Compound, Space group, System, Theory, Remark, Result
silver cobalt oxide, "P6_3/mmc, no. 194", 600 K, r²SCAN+U, -, 3rd-order/2nd-order force ratio in percent for thermal displacements with classical statistics 19; percentage contribution of four-phonon processes to the scattering of heat-carrying phonons 13; wave-like tunneling share of κ_L in percent 3
N2 S1 Sc3, "P-3m1, no. 164", -, r2SCAN, -, atomic volume 13.3 A^3/atom
Ga1 La2 N3, "C2/c, no. 15", magnesium incorporated on the gallium sublattice (MgGa), r²SCAN with HSE06 band edges, further charges may be stable, (0/-) defect level above the top of the valence band 0.18 eV; (0/-) defect level below the bottom of the conduction band 2.45 eV
ZnAl2O4 spinel, Fd-3m, Si on Al's site, r²SCAN with HSE06 band edges, -, (+/0) defect level above the top of the valence band 5.92 eV; (+/0) defect level below the bottom of the conduction band 0.07 eV